Task: estimate the r2SCAN+rVV10 result for orthorhombic Sr2MnGaTe5 (Cmc2_1, #36) (temperature: 300 K).
Answer: 50% thermal conductivity accumulation frequency at 100 nm grain size 42 1/cm and 90% thermal conductivity accumulation frequency at 100 nm grain size 89 1/cm

Q: What does r2SCAN give for MnAlSi (I4mm) (at 300 K)?
A: The 50% thermal conductivity accumulation frequency at 100 nm grain size is 218 1/cm and the 90% thermal conductivity accumulation frequency at 100 nm grain size is 344 1/cm.

Q: What does r2SCAN+rVV10 give for Mn3PS8 (R-3m) (at 300 K)?
A: The 50% thermal conductivity accumulation frequency at 100 nm grain size is 115 1/cm and the 90% thermal conductivity accumulation frequency at 100 nm grain size is 228 1/cm.

Task: estimate the r2SCAN result for LaSnSbO6 (P312) (at 600 K).
Answer: 50% thermal conductivity accumulation frequency at 100 nm grain size 77 1/cm and 90% thermal conductivity accumulation frequency at 100 nm grain size 279 1/cm

Task: estimate the r2SCAN+rVV10 result for cubic ordered Ba0.25Sr0.75Te (Pm-3m, #221) (temperature: 600 K).
Answer: 50% thermal conductivity accumulation frequency at 100 nm grain size 56 1/cm and 90% thermal conductivity accumulation frequency at 100 nm grain size 85 1/cm

Q: What does r2SCAN give for Sr3In(BO3)3 (R-3) (at 300 K)?
A: The 50% thermal conductivity accumulation frequency at 100 nm grain size is 55 1/cm and the 90% thermal conductivity accumulation frequency at 100 nm grain size is 160 1/cm.

Q: What does r2SCAN+rVV10 give for olivine-type CaYbInS4 (temperature: 600 K)?
A: The 50% thermal conductivity accumulation frequency at 100 nm grain size is 38 1/cm and the 90% thermal conductivity accumulation frequency at 100 nm grain size is 130 1/cm.

Q: What does r2SCAN give for tetragonal Rb2PdF4 (P4/mmm, #123) (temperature: 300 K)?
A: The 50% thermal conductivity accumulation frequency at 100 nm grain size is 41 1/cm and the 90% thermal conductivity accumulation frequency at 100 nm grain size is 114 1/cm.

Task: estimate the r2SCAN+rVV10 result for orthorhombic BaSrMgS3 (Pnma, #62) (temperature: 600 K).
Answer: 50% thermal conductivity accumulation frequency at 100 nm grain size 48 1/cm and 90% thermal conductivity accumulation frequency at 100 nm grain size 179 1/cm

Q: What does r2SCAN+rVV10 give for orthorhombic ScOCl (scandium oxychloride) (Pmmn, #59) (temperature: 600 K)?
A: The 50% thermal conductivity accumulation frequency at 100 nm grain size is 145 1/cm and the 90% thermal conductivity accumulation frequency at 100 nm grain size is 450 1/cm.

Q: What does r2SCAN+rVV10 give for rhombohedral ordered Ba0.8Ca0.2Te (R-3m, #166) (temperature: 600 K)?
A: The 50% thermal conductivity accumulation frequency at 100 nm grain size is 50 1/cm and the 90% thermal conductivity accumulation frequency at 100 nm grain size is 86 1/cm.

Task: estimate the r2SCAN result for tetragonal barium magnesium disilicate (temperature: 300 K).
Answer: 50% thermal conductivity accumulation frequency at 100 nm grain size 61 1/cm and 90% thermal conductivity accumulation frequency at 100 nm grain size 376 1/cm